DFT results

compound & space group & case & functional & remark & result \\
\hline
scandium orthotantalate & P2₁/c & - & r²SCAN & - & volume per atom 12.0 Å^3/atom \\
Lu₂V₂O₇ & P1 & - & r²SCAN+U & - & average frequency weighted by the Lu partial VDOS 131 cm-1; average frequency weighted by the V partial VDOS 360 cm-1; average frequency weighted by the O partial VDOS 416 cm-1 \\
Sc₃RuC₄ & Immm & (001)-oriented surface & r²SCAN & - & surface formation energy 1.90 J/m² \\
antiperovskite K₃OI & - & Oᵢ center, at the chemical potential limit most favorable to the defect & r²SCAN+rVV10 with HSE06 band edges & further charges may be stable & formation energy in the 0 charge state with the Fermi level at the valence band maximum 0.71 eV; formation energy in the -1 charge state with the Fermi level at the valence band maximum 2.55 eV; formation energy in the -2 charge state with the Fermi level at the valence band maximum 4.66 eV \\
Ca₄O₃F₂ & C2/m & T = 300 K & r²SCAN & - & frequency below which phonons contribute 50% of κ_L in 100 nm grains 119 cm-1; frequency below which phonons contribute 90% of κ_L in 100 nm grains 242 cm-1 \\
La₃Ag₄Si₄ & Immm & - & r²SCAN & - & principal EFG component V_zz at the Ag site -3.90 ×10²¹ V/m²; EFG asymmetry parameter η at the Ag site 0.38 \\
Ba₂CrSbO₆ & Fm-3m & - & r²SCAN+U & - & size of the spin moment per chromium atom with spin-orbit interaction included 2.47 μB \\
Ca₃ZnON₂ & P4/mmm & - & r²SCAN & - & wavenumber of the most intense infrared band 321 cm-1; infrared intensity I_IR of the strongest IR-active phonon 1944 km/mol; combined IR intensity of all vibrational modes 5654 km/mol; maximum polar-mode LO frequency ω_LO 767 cm-1 \\
Ruddlesden–Popper K₃Cd₂F₇ & - & - & r²SCAN & - & average Bader volume per K atom 20.9 Å^3; average Bader volume per Cd atom 13.5 Å^3; average Bader volume per F atom 16.8 Å^3 \\
Y₂Ni₃Si & P6₃/mmc & - & r²SCAN & - & principal EFG component V_zz at the Si site 0.33 ×10²¹ V/m²; EFG asymmetry parameter η at the Si site 0.00 \\
Hf₂As & Pnma & - & r²SCAN & - & C_abs/V of a small sphere in water (400–700 nm) 14 μm²/μm³; C_abs/V of a small sphere in water (700–1350 nm) 4.8 μm²/μm³ \\
MgCu₄Zn₈ & I4/mmm & - & r²SCAN & - & density of electronic states at ε_F 0.16 per eV per atom \\
Sc4PtAl3 & P4/mmm & - & r²SCAN & - & scandium 3d occupation number per atom 1.9; barycentre of the filled part of the Sc 3d band referenced to the Fermi energy -2.22 eV; platinum 5d occupation number per atom 9.0; barycentre of the filled part of the Pt 5d band referenced to the Fermi energy -3.92 eV; aluminum 3p occupation number per atom 2.4; barycentre of the filled part of the Al 3p band referenced to the Fermi energy -2.78 eV \\
Ca3Pt2Sn4 & C2/m & - & r²SCAN & - & real permittivity ε′ at 633 nm 0.30; imaginary relative permittivity (2nk) at 633 nm 13 \\
Zn₂Si₂As₃P & C2 & O_As center, 2a site (0, 0.27, 0), most favorable growth conditions for the defect & r²SCAN with HSE06 band edges & - & formation energy in the +1 charge state with the Fermi level at the valence band maximum 1.38 eV; formation energy in the 0 charge state with the Fermi level at the valence band maximum 3.07 eV; formation energy in the -1 charge state with the Fermi level at the valence band maximum 3.73 eV \\
Ti₇Sn₄ & R-3m & - & r²SCAN & - & magnetization M 0.00 μB/atom \\
Cs₂Nb₃Sb₃ & P-6m2 & - & r²SCAN+rVV10 & - & computed band gap E_g 0.00 eV \\
ZrMn2Al5 & I4/mmm & - & PET-OMat-S (machine-learned potential) & - & Debye temperature from elastic constants 537.0 K \\
ZrRuSi & P-62m & - & r²SCAN & - & modulus of rigidity 108 GPa; modulus of elasticity 275 GPa; Poisson ratio (ν) 0.27; ρ 7.69 g cm⁻³; bulk modulus under hydrostatic loading 203 GPa; universal elastic anisotropy index 0.20 \\
CaMn₂C₂ & I4/mmm & - & r²SCAN & - & optical reflectivity R at 450 nm 30 %; optical reflectivity R at 550 nm 40 %; optical reflectivity R at 633 nm 44 %; optical reflectivity R at 650 nm 44 % \\
Sr5Si3 & I4/mcm & - & r²SCAN + SOC & The undoped crystal's own electrons and holes change the coefficient by 10 μV/K or more up to 10²¹ per cm³ at 300 K, up to 10²¹ at 600 K and up to 10²¹ at 900 K, and the second set's often at heavier doping and lower temperature too. Those values hang on the overlap, and on giving electrons and holes the same relaxation time. r2SCAN can close a real gap. HSE06 gives these bands no gap & thermoelectric power of the undoped crystal parallel to the a axis at 300 K 14 μV K⁻¹; thermoelectric power of the undoped crystal parallel to the a axis at 600 K 14 μV K⁻¹; thermoelectric power of the undoped crystal parallel to the a axis at 900 K 4 μV K⁻¹; intrinsic Seebeck coefficient along the c axis at 300 K -37 μV K⁻¹; intrinsic Seebeck coefficient along the c axis at 600 K -44 μV K⁻¹; intrinsic Seebeck coefficient along the c axis at 900 K -37 μV K⁻¹ \\
YCu7O12 & Im-3 & (110) surface, ending in half a plane of O over O, from the bulk band edges & HSE & - & surface IP 6.92 eV \\
ZrVI₆ & P-31m & 4 GPa & rVV10 & not the ground state & softest optical mode frequency at q = 0 (negative if unstable) 62.93 cm-1 \\
TiAs₂S₆ & R3 & under biaxial strain of -1.5% in the (0001) plane & HSE06+D3 & - & volume per atom 23.7 Å^3/atom \\